| crystal | symmetry | system | method | remark | result | experiment |
|---|---|---|---|---|---|---|
| Sr2MnGaTe5 | Cmc21, orthorhombic | absolute temperature 300 K | r²SCAN+rVV10 | metallic, and in good metals electrons carry most of the heat; the lattice part leaves out scattering by electrons, so may be too high | lattice thermal conductivity within one 100 nm grain (a) 1.3 W/(m K); lattice thermal conductivity within one 100 nm grain (b) 0.35 W/(m K); lattice thermal conductivity within one 100 nm grain (c) 0.42 W/(m K) | - |
| ScZr$_{2}$Sb | P4$_{2}$/mmc | (212) facet | DFT-r2SCAN | - | work function 3.40 eV | - |
| Sc6Ge2PTe3 | C2/m | (010) surface, 11.8 Å film | DFT (LDA) | - | density of states within about 0.2 eV of the Fermi level 0.452 states/eV per atom | - |
| MgInMnCl$_{6}$ | P312 | - | PBEsol+DMFT | - | largest lasting moment of a d shell in the paramagnet 4.835 μB; largest instantaneous moment of a d shell 4.852 μB | - |
| C$_{11}$H$_{6}$ClN$_{4}$O$_{3}$Re | P-1 | - | DFT-HSE06 | - | computed least direct gap 2.25 eV; computed band gap with spin-orbit coupling 2.09 eV; computed least direct gap with spin-orbit coupling 2.15 eV | - |
| La$_{5}$Mg$_{4}$Ga | P4/mmm | - | DFT-r2SCAN | - | log moment slope with log volume 3.20; hydrostatic bulk modulus 36.4 GPa | - |
| ordered Si$_{0.5}$Ge$_{0.125}$Sn$_{0.375}$ | R3m | +2% biaxial strain in the (0001) plane | DFT-PBEsol | - | density of states within about 0.2 eV of the Fermi level 0.158 states/eV per atom; mean in-plane stress, positive in tension 2.271 GPa | - |
| PrPt$_{4}$B | P6/mmm | - | DFT-r2SCAN | - | mean Bader charge (Pr) 1.78 e; mean Bader charge (Pt) -0.52 e; mean Bader charge (B) 0.31 e | - |
| NaMnSeS | Pmmn | - | r²SCAN shifted to the HSE06 gap | - | computed onset above band gap 0.62 eV; onset of direct absorption at 10 per μm 2.07 eV; efficiency of an ideal solar cell 0.5 μm thick by direct absorption 16.0 % | - |
| CuS | C2/m | - | RPA@r²SCAN | - | formation energy -0.25 eV per atom | CuS (covellite, P63/mmc): formation enthalpy -53.1 kJ/mol (298.15 K) |
| delafossite CuAlO2 | R-3m | C on O's site | r²SCAN with HSE06 band edges | - | transition level above valence band (0/-1) 1.84 eV; transition level below conduction band (0/-1) 1.64 eV; transition level above valence band (-1/-2) 2.64 eV; transition level below conduction band (-1/-2) 0.85 eV | - |
| diopside (calcium magnesium disilicate) | - | - | DFT-r2SCAN | - | bulk modulus 116 GPa | bulk modulus 113 GPa (diopside, single crystal, isothermal, static compression) |